r2SCAN gives wurtzite-stannite Cu2CdSnS4 a unit cell volume of 339.2 Å³ and a number of formula units Z of 2.
r2SCAN gives NiPt3Ag5 [Imm2] a unit cell volume of 285.0 Å³ and a number of formula units Z of 2.
r2SCAN predicts that MgZnO2 [Cm] has a unit cell volume of 378.3 Å³ and a number of atoms in the cell of 32.
HSE06 gives Li2CuTaSe4 [P-42m] a unit cell volume (8 atoms) of 226.2 Å³.
r2SCAN gives Mg6Pd3Sn [P4/mmm] a unit cell volume of 186.8 Å³ and a number of atoms in the cell of 10.
HSE06 gives CaS2 [C2/c] a unit cell volume (12 atoms) of 269.0 Å³.
rVV10 predicts that MoVSe4 [Pmma] has a unit cell volume (12 atoms) of 251.8 Å³.
r2SCAN+D4 gives BiPO4 [P21/m] a unit cell volume of 160.2 Å³ and a number of formula units Z of 2.
PET-OMat-S (machine-learned potential) predicts that MoSiC2 [P63mc] has a unit cell volume of 93.23 Å³, a number of formula units Z of 2 and a volume per atom of 11.65 Å³.
CHGNet 0.3.0 (machine-learned potential) gives HgMoO4 [C2/c] a unit cell volume (Z = 4) of 354.1 Å³.
r2SCAN+rVV10 predicts that AuNbO2Br4 [I4/m] has a unit cell volume (16 atoms) of 388.0 Å³.
revPBE+D3 gives Cu2MgSiS4 [Pmn21] a unit cell volume of 287.7 Å³, a number of atoms in the cell of 16 and a volume per atom of 17.98 Å³.